First-principles data

We ran r²SCAN+rVV10 on CrCl3 (C2/m) and found that its ΔH_f is -1.6 eV/atom. As measured, CrCl3 (C2/m) has a formation enthalpy of -560 kJ/mol (monoclinic).
When KCuF2 (I4_1/amd) is calculated with hybrid DFT (HSE06), the volume is 17 Å3/atom.
We ran DFT (r2SCAN) on Eu3Mg (Immm) and found that its ρ is 5.34 g/cm³, its formation energy with respect to competing phases is 14 meV per atom, its atomization energy per atom is 2.10 eV/atom and its density of states at the Fermi level is 1.12 per eV per atom.
When Li3BO3 (R3c) is calculated with DFT (r2SCAN), the ρ is 2.31 g/cm³ and the atomization energy per atom is 5.17 eV/atom.
When KRh2PS (Pnma) is calculated with r²SCAN+rVV10, the volume is 19 Å3/atom.
When antifluorite Be2B is calculated with DFT (r2SCAN), the DOS within ~0.2 eV of E_F is 0.236 states/eV per atom and the Fermi velocity averaged over the Fermi surface is 10.21 10⁵ m/s.
When CuPt (P4/mmm) is calculated with revPBE, the volume is 14 Å3/atom.
We ran DFT (LDA) on substitutional Ga on the Al site (Ga_Al) in CoAl2 (P-3m1) (5.56% Ga) and found that its DOS within ~0.4 eV of E_F is 0.675 states/eV per atom, its spin polarisation in the vicinity of the Fermi level is -8.62 %, its total magnetization of the cell is 2.796 Bohr magnetons and its maximum local spin moment is 0.354 Bohr magnetons.
We ran DFT (r2SCAN) on SbI (P6_3/mmc) (remark: doubtful) and found that its Fermi velocity averaged over the Fermi surface is 7.080 10⁵ m/s.
We ran PET-MAD-S 1.6 (machine-learned potential) on CuAu-I ordered InGaAs2 (P-4m2) and found that its ΔE relative to Cm is -5.53 meV per atom.
When ZrNb (P4/nmm) is calculated with PET-OMAD, quasi-harmonic to first order (on a structure that the potential relaxed and DFT didn't), the MLIP-predicted CLTE at T = 300 K, averaged over the three axes is 9.4 10⁻⁶/K, the average linear CTE (300–1000 K, MLIP) is 9.6 10⁻⁶/K, the mean Grüneisen constant at 300 K using a machine-learned force field is 1.38, the linear thermal expansion coefficient along the a axis at 300 K from a machine-learning potential is 14.3 10⁻⁶/K, the α_b (300 K, MLIP) is 14.3 10⁻⁶/K and the MLIP-predicted c-axis CTE at 300 K is -0.4 10⁻⁶/K.
We ran DFT (r2SCAN) on LaMnAl (Imma) and found that its ρ is 5.47 g/cm³, its formation energy with respect to competing phases is 6 meV per atom, its atomization energy per atom is 3.89 eV/atom and its density of states at the Fermi level is 0.73 per eV per atom.